Computed values

crystal; space group; system; functional; remark; result
SrIn5Al; P4/mmm; -; r2SCAN meta-GGA; metallic, and in good metals electrons carry most of the heat; "ratio of bulk modulus to shear modulus 2.29; longitudinal elastic wave velocity (vl) 3.30 km/s; transverse sound velocity 1.73 km/s; average speed of sound 1.94 km/s; θ_Debye 193 K; κph,min 0.42 W m⁻¹ K⁻¹"
CsMn2O4; Pmmn; -; r2SCAN+U; -; "effective density of states in the valence band at 300 K 8.2e+19 cm^-3; ΔE to next VB (same spin) 0.00 eV; E_VBM − E_VBM(opposite spin) 1.59 eV"
CoNiCu4; P2/m; -; DFT-LDA; -; "DOS within ~0.4 eV of EF 0.809 states/eV per atom; spin polarisation of the electronic states near the Fermi level -41.73 %; maximum atom-resolved spin moment 1.332 μ_B"
Mn4Co8Al3Ge; R-3m, rhombohedral; -; r2SCAN with spin–orbit coupling; -; "magnetocrystalline anisotropy K -0.047 MJ/m³; magnetic anisotropy ΔE -0.0044 meV per magnetic atom; spin-only saturation magnetization μ₀M_s 1.11 T"
TlBaClF4; C2/m, monoclinic; -; r2SCAN meta-GGA; -; effective mass of electrons 1.10 m0
VF2; P42/mnm; -; r2SCAN+U; -; "upper limit of the phonon spectrum 558 1/cm; highest longitudinal-optic mode frequency at the Brillouin zone centre 558 1/cm; average phonon frequency ⟨ω⟩ 289 1/cm; first-moment Debye temperature 555 K; width of the largest phonon bandgap 0 1/cm; ZPVE 53.8 meV/atom"
AgHg2InBr4; P1, triclinic; -; r2SCAN+rVV10; -; "E_above_hull 97 meV/atom; cohesive energy 2.18 eV atom⁻¹; theoretical density 6.23 g/cm³; formation energy per atom including spin-orbit coupling -0.512 eV atom⁻¹"
Cs3YSc2Te6; C2/m, monoclinic; -; r2SCAN+rVV10; -; "average Bader volume per Cs atom 38.8 Å^3; average Bader volume per Y atom 16.6 Å^3; average Bader volume per Sc atom 12.2 Å^3; average Bader volume per Te atom 47.0 Å^3"
Sr2SnS4; Ama2, orthorhombic; Mn substitutional on Sn, in the growth that favours it most; r2SCAN+rVV10 with HSE06 band edges; further charges may be stable; "defect formation energy of the -1 charge state for EF at the valence band edge 3.01 eV; defect formation energy of the -2 charge state for EF at the valence band edge 5.11 eV; defect formation energy of the -3 charge state for EF at the valence band edge 9.16 eV"
Ba2N2F; C2/c, monoclinic; at 300 K; r2SCAN meta-GGA; -; "cubic-to-harmonic force ratio in percent at classical thermal displacements 20; percentage contribution of four-phonon processes to the scattering of heat-carrying phonons 20"
CuMg2AlS4; I-4, tetragonal; -; DFT (PBEsol); -; incompressibility 72 GPa
Fm-3m CaO(100) on P2/c ScTaO4(11-1); -; -; r2SCAN+rVV10; -; "ideal work of separation (W_sep) 1.12 J/m²; shortest distance across the interface 1.97 Å; interface dipole potential step ΔV -2.42 eV"
CsAgYBr5; C2/c, monoclinic; -; HSE06 hybrid DFT; -; "calculated lowest direct bandgap 4.16 eV; calculated band gap with SOC 4.12 eV"
CuIn4AlSe8; P-42m, tetragonal; -; r2SCAN+rVV10; -; E(VB) − E(VB−1) 0.00 eV
Ba2Ni(PO4)2; P21/c, monoclinic; -; r2SCAN+U; -; "AFM–PM transition temperature TN 3.8 K; magnetic ordering temperature in the mean-field approximation 6.6 K; Weiss temperature θW -7.0 K; magnon band width 1.8 meV; highest magnon speed 1.1 km/s; magnon velocity (minimum) 0.40 km/s"
CrFe2Ir; I-4m2, tetragonal; -; r2SCAN meta-GGA; -; incompressibility 178 GPa